First-principles data

Task: estimate the r2SCAN result for intermetallic Mn3Ir in I4/mmm.
Answer: shear elastic modulus 82 GPa and Young's modulus E 205 GPa